- monoclinic Mg<sub>4</sub>Zr<sub>4</sub>Pd<sub>7</sub>Pt (Cm): HSE06 cell volume 570.6 Å³, number of formula units Z 2
- orthorhombic Ti<sub>3</sub>Al<sub>7</sub> (Cmmm): r2SCAN cell volume (Z = 2) 312.4 Å³
- orthorhombic Sn<sub>3</sub>Si<sub>7</sub> (Imm2): SevenNet-0 (machine-learned potential) cell volume 481.9 Å³, number of formula units Z 2
- trigonal NbMoS<sub>2</sub>Se<sub>2</sub> (P3m1): PBE+D3(BJ) cell volume (Z = 1) 115.1 Å³, volume per atom 19.18 Å³
- cubic KTaO<sub>3</sub>: PBEsol cell volume 63.57 Å³, number of formula units Z 1, volume per atom 12.71 Å³
- rhombohedral K<sub>3</sub>Li<sub>4</sub>Lu<sub>7</sub>SnO<sub>16</sub> (R3m): HSE06 cell volume (hexagonal axes) 1324 Å³, number of atoms in the cell 93
- tetragonal Zr<sub>3</sub>N<sub>4</sub> (I4/mmm): PBE cell volume 185.1 Å³, number of atoms in the cell 14
- tetragonal Ca<sub>2</sub>FeO<sub>3</sub>F (P4/nmm): PBE+U cell volume 182.1 Å³, number of atoms in the cell 14, volume per atom 13.01 Å³
- orthorhombic BeB<sub>2</sub> (Cmcm): r2SCAN cell volume (12 atoms) 92.16 Å³, volume per atom 7.680 Å³
- Mn2OsAl3 (P4/mmm): HSE06 (remark: doubtful) cell volume (6 atoms) 87.70 Å³
- TiO2-II (Pbcn): r2SCAN cell volume (12 atoms) 122.6 Å³, volume per atom 10.22 Å³
- InMg (P4/mmm): PBEsol cell volume (Z = 1) 44.97 Å³
- tetragonal AgZn<sub>2</sub>InO<sub>4</sub> (I-42m): HISS cell volume 218.1 Å³, number of formula units Z 2, volume per atom 13.63 Å³
- C20H14N2 (P-1): PET-OMat-S+D3(BJ) (machine-learned potential) cell volume 668.3 Å³, number of atoms in the cell 72
- orthorhombic Ba<sub>2</sub>SnOS<sub>3</sub> (Immm): PBEsol cell volume (Z = 2) 331.2 Å³
- NaSrFe2O6 (Fm-3m): r2SCAN cell volume (40 atoms) 424.8 Å³, volume per atom 10.62 Å³
- hexagonal WAl<sub>5</sub> (P6<sub>3</sub>22): EAM (force field) cell volume (12 atoms) 202.7 Å³
- tetragonal RbSb<sub>2</sub>O<sub>5</sub>F (I4<sub>1</sub>md): r2SCAN+rVV10 cell volume 542.9 Å³, number of atoms in the cell 36
- LiCa2Si2 (C2/m): r2SCAN cell volume (20 atoms) 448.6 Å³
- α-MoGe<sub>2</sub>: SevenNet-0 (machine-learned potential) cell volume 193.6 Å³, number of atoms in the cell 12, volume per atom 16.13 Å³
- monoclinic HfTiO<sub>4</sub> (P2<sub>1</sub>/m): PBE cell volume 141.8 Å³, number of atoms in the cell 12
- trigonal Li<sub>6</sub>ZnV<sub>3</sub>O<sub>3</sub>H<sub>6</sub>F<sub>23</sub> (P3): HSE06 cell volume 585.1 Å³, number of atoms in the cell 42
- cubic Rb<sub>2</sub>CrF<sub>6</sub> (Fm-3m): MACE-MPA-0 (machine-learned potential) cell volume 740.8 Å³, number of atoms in the cell 36
- orthorhombic HfSiO<sub>4</sub> (Cmmm): RPBE+U cell volume (12 atoms) 127.5 Å³